| compound | space group | system | method | result |
|---|---|---|---|---|
| Cu4FeGe2S8Zn | Amm2 | temperature: 300 K | r2SCAN meta-GGA | a-axis κ_ph within one 100 nm crystallite 3.8 W/mK; b-axis lattice thermal conductivity of a single 100 nm grain 3.9 W/mK; lattice thermal conductivity along the c axis within a single 100 nm grain 3.4 W/mK |
| CInLa2Ru | P4/mmm | - | r2SCAN meta-GGA | unscreened Drude plasma frequency ħω_p 3.95 eV; lowest of the three principal unscreened plasma energies 3.72 eV; ħω of the lowest plasmon 12.10 eV; quasi-static Q_LSPR (−ε_1/ε_2) at 633 nm 0.30; solar absorptance of an opaque sample 42 %; fraction of daylight transmitted by a 10-nm-thick film 29 % |